compound & symmetry & functional & result \\
\hline
Cs4IrO4 & I4/m & r²SCAN+rVV10 shifted to the HSE06 gap & refractive index at long wavelengths 1.97; electronic permittivity 3.90; refractive index at 589 nm 2.06; birefringence at long wavelengths 0.189; birefringence at 589 nm 0.209; onset of direct absorption at 1 per μm 2.87 eV \\
triclinic V3S5 & No. 1 & r²SCAN shifted to the HSE06 gap & refractive index at long wavelengths 4.39; electronic permittivity 19.3; refractive index at 589 nm 3.80; birefringence at long wavelengths 1.099; birefringence at 589 nm 0.855; onset of direct absorption at 1 per μm 0.75 eV \\
orthorhombic K2LiGaBi2 & No. 72 & r²SCAN+rVV10 shifted to the HSE06 gap & refractive index at long wavelengths 3.26; electronic permittivity 10.6; refractive index at 589 nm 3.91; birefringence at long wavelengths 0.409; birefringence at 589 nm 0.903; onset of direct absorption at 1 per μm 1.15 eV \\
orthorhombic Cs2LiCuCl4 & No. 70 & r²SCAN+rVV10 shifted to the HSE06 gap & refractive index at long wavelengths 1.67; electronic permittivity 2.79; refractive index at 589 nm 1.69; birefringence at long wavelengths 0.018; birefringence at 589 nm 0.019; Abbe number 45 \\
rhombohedral UH2Br & No. 166 & r²SCAN+rVV10 shifted to the HSE06 gap & refractive index at long wavelengths 2.69; electronic permittivity 7.21; birefringence at long wavelengths 0.397; birefringence at 589 nm 1.191; onset of direct absorption at 1 per μm 1.67 eV \\
tetragonal Sr4Ti3VO12 & No. 139 & r²SCAN+U shifted to the HSE06 gap & refractive index at long wavelengths 2.23; electronic permittivity 4.98; refractive index at 589 nm 2.33; onset of direct absorption at 1 per μm 2.89 eV; calculated onset above band gap 0.71 eV; onset of direct absorption at 10 per μm 3.68 eV \\
monoclinic AgP2 (silver diphosphide) & No. 14 & r²SCAN shifted to the HSE06 gap & refractive index at long wavelengths 3.41; electronic permittivity 11.6; refractive index at 589 nm 4.19; birefringence at long wavelengths 0.155; birefringence at 589 nm 0.124; onset of direct absorption at 1 per μm 1.67 eV \\
triclinic Ca3GeSi2O9 & No. 2 & r²SCAN shifted to the HSE06 gap & refractive index at long wavelengths 1.64; electronic permittivity 2.70; refractive index at 589 nm 1.66; birefringence at long wavelengths 0.020; birefringence at 589 nm 0.021; Abbe number 62 \\
Al2VO(BO3)2 & R32 & r²SCAN+U shifted to the HSE06 gap & refractive index at long wavelengths 1.60; electronic permittivity 2.57; refractive index at 589 nm 1.62; birefringence at long wavelengths 0.065; birefringence at 589 nm 0.068; Abbe number 55 \\
rhombohedral Tl3PaU3S8 & No. 166 & r²SCAN+rVV10 shifted to the HSE06 gap & refractive index at long wavelengths 3.29; electronic permittivity 10.8; refractive index at 589 nm 2.05; birefringence at long wavelengths 0.924; birefringence at 589 nm 0.867; onset of direct absorption at 1 per μm 0.83 eV \\
monoclinic KNaTeO4 & No. 11 & r²SCAN shifted to the HSE06 gap & refractive index at long wavelengths 1.62; electronic permittivity 2.64; refractive index at 589 nm 1.65; birefringence at long wavelengths 0.043; birefringence at 589 nm 0.043; Abbe number 33 \\
cubic Tl2PtCl6 (thallium chloroplatinate) & No. 225 & r²SCAN+rVV10 shifted to the HSE06 gap & refractive index at long wavelengths 2.16; electronic permittivity 4.68; refractive index at 589 nm 2.26; onset of direct absorption at 1 per μm 3.44 eV; calculated onset above band gap 0.87 eV; onset of direct absorption at 10 per μm 3.77 eV \\